Calculated properties

AsO₂Tl (Cc, no. 9); r²SCAN+rVV10; average atomic basin volume of thallium from Bader analysis 27.6 Å^3; average atomic basin volume of arsenic from Bader analysis 17.7 Å^3; average atomic basin volume of oxygen from Bader analysis 14.0 Å^3
Hf2Ru3Sb2 (R3m); DFT-r2SCAN; energy separation ΔE to the next valence band 0.00 eV
Sc2Pd9Te (P4/mmm); DFT-r2SCAN; elastic stiffness C11 213 GPa; elastic stiffness C12 128 GPa; elastic stiffness C13 126 GPa; elastic stiffness C33 198 GPa; elastic stiffness C44 58.8 GPa; elastic stiffness C66 77.1 GPa
Bi₂S₆Sr₅Te₂ (P-3m1, no. 164), at 300 kelvin; r²SCAN+rVV10; 50% thermal conductivity accumulation frequency 43 cm⁻¹; 90% thermal conductivity accumulation frequency 122 cm⁻¹